Ga3Pt4NiCa2 in P-4m2, No. 115 was studied in DFT (r2SCAN), where its field gradient Vzz (Ca) equals 1.55 ×10²¹ V/m², its field gradient's asymmetry (Ca) equals 0.19, its quadrupole coupling size (Ca) equals 1.53 MHz, its highest NQR line (Ca) equals 0.327 MHz, its field gradient Vzz (Ni) equals -1.18 ×10²¹ V/m² and its field gradient's asymmetry (Ni) equals 0.00.
C8H16CuN4O2 in P-1 was studied in r2SCAN+rVV10, where its field gradient Vzz (Cu) equals -4.82 ×10²¹ V/m², its field gradient's asymmetry (Cu) equals 0.30, its quadrupole coupling size (Cu) equals 25.6 MHz and its highest NQR line (Cu) equals 13.0 MHz.
Within DFT (r2SCAN), ZnPdZrHf in P4mm, No. 99 is found to have a field gradient Vzz (Hf) of 0.38 ×10²¹ V/m², a field gradient's asymmetry (Hf) of 0.59, a quadrupole coupling size (Hf) of 30.8 MHz, a highest NQR line (Hf) of 6.36 MHz, a field gradient Vzz (Zr) of -2.08 ×10²¹ V/m² and a field gradient's asymmetry (Zr) of 0.21.
Within DFT (r2SCAN), Ca3Au2As in P-3m1 is found to have a field gradient Vzz (As) of 1.54 ×10²¹ V/m², a field gradient's asymmetry (As) of 0.00, a quadrupole coupling size (As) of 11.6 MHz and a highest NQR line (As) of 5.80 MHz.
Ag2HgGeTe2Se2 in C2 was studied in r2SCAN+rVV10, where its field gradient Vzz (Ag) equals -6.54 ×10²¹ V/m², its field gradient's asymmetry (Ag) equals 0.82, its field gradient Vzz (Ge) equals -1.39 ×10²¹ V/m², its field gradient's asymmetry (Ge) equals 0.36, its quadrupole coupling size (Ge) equals 6.61 MHz and its highest NQR line (Ge) equals 1.09 MHz.
Within r2SCAN+rVV10, YLa2As2 in P4/mbm, No. 127 is found to have a field gradient Vzz (La) of -8.44 ×10²¹ V/m², a field gradient's asymmetry (La) of 0.46, a quadrupole coupling size (La) of 42.0 MHz, a highest NQR line (La) of 8.82 MHz, a field gradient Vzz (Y) of -0.89 ×10²¹ V/m² and a field gradient's asymmetry (Y) of 0.00.
Al2Mo in Cmcm, No. 63 was studied in DFT (r2SCAN), where its field gradient Vzz (Mo) equals -9.66 ×10²¹ V/m², its field gradient's asymmetry (Mo) equals 0.68, its quadrupole coupling size (Mo) equals 5.14 MHz and its highest NQR line (Mo) equals 1.43 MHz.
Sn4InTe5 in Immm, No. 71 was studied in r2SCAN+rVV10, where its field gradient Vzz (In) equals -1.18 ×10²¹ V/m², its field gradient's asymmetry (In) equals 0.06, its quadrupole coupling size (In) equals 21.9 MHz and its highest NQR line (In) equals 3.65 MHz.
Within DFT (r2SCAN), MnMoB3 in Cmcm, No. 63 is found to have a field gradient Vzz (Mo) of 4.50 ×10²¹ V/m², a field gradient's asymmetry (Mo) of 0.29, a quadrupole coupling size (Mo) of 2.40 MHz, a highest NQR line (Mo) of 0.707 MHz, a field gradient Vzz (Mn) of -2.52 ×10²¹ V/m² and a field gradient's asymmetry (Mn) of 0.32.
Within DFT (r2SCAN), FeEuOSe in P4/nmm, No. 129 is found to have a field gradient Vzz (Se) of 0.36 ×10²¹ V/m² and a field gradient's asymmetry (Se) of 0.00.
Within r2SCAN+rVV10, Al2GeBr8 in C2/m, No. 12 is found to have a field gradient Vzz (Al) of -1.39 ×10²¹ V/m², a field gradient's asymmetry (Al) of 0.38, a quadrupole coupling size (Al) of 4.91 MHz, a highest NQR line (Al) of 1.43 MHz, a field gradient Vzz (Ge) of 1.71 ×10²¹ V/m² and a field gradient's asymmetry (Ge) of 0.70.
Within DFT (r2SCAN), ZnMnCaH6 in P63/mmc, No. 194 is found to have a field gradient Vzz (Ca) of -0.46 ×10²¹ V/m², a field gradient's asymmetry (Ca) of 0.71, a quadrupole coupling size (Ca) of 0.458 MHz, a highest NQR line (Ca) of 0.093 MHz, a field gradient Vzz (Mn) of -3.35 ×10²¹ V/m² and a field gradient's asymmetry (Mn) of 0.49.
AgNiY2 in P4/mmm, No. 123 was studied in DFT (r2SCAN), where its field gradient Vzz (Y) equals -0.26 ×10²¹ V/m², its field gradient's asymmetry (Y) equals 0.00, its field gradient Vzz (Ni) equals 0.60 ×10²¹ V/m², its field gradient's asymmetry (Ni) equals 0.00, its quadrupole coupling size (Ni) equals 2.37 MHz and its highest NQR line (Ni) equals 1.18 MHz.
Hf2MnPd9 in P4/mmm was studied in DFT (r2SCAN), where its field gradient Vzz (Hf) equals -0.39 ×10²¹ V/m², its field gradient's asymmetry (Hf) equals 0.00, its quadrupole coupling size (Hf) equals 31.9 MHz, its highest NQR line (Hf) equals 6.84 MHz, its field gradient Vzz (Mn) equals 0.48 ×10²¹ V/m² and its field gradient's asymmetry (Mn) equals 0.00.
CuH10C10P2O2I in C2, No. 5 was studied in r2SCAN+rVV10, where its field gradient Vzz (O) equals 15.1 ×10²¹ V/m², its field gradient's asymmetry (O) equals 0.81, its quadrupole coupling size (O) equals 9.35 MHz, its highest NQR line (O) equals 2.55 MHz, its field gradient Vzz (I) equals -14.7 ×10²¹ V/m² and its field gradient's asymmetry (I) equals 0.54.
PdIr3Y2Ge4 in P-4m2, No. 115 was studied in DFT (r2SCAN), where its field gradient Vzz (Y) equals 4.04 ×10²¹ V/m², its field gradient's asymmetry (Y) equals 0.29, its field gradient Vzz (Pd) equals 3.93 ×10²¹ V/m², its field gradient's asymmetry (Pd) equals 0.00, its quadrupole coupling size (Pd) equals 62.7 MHz and its highest NQR line (Pd) equals 18.8 MHz.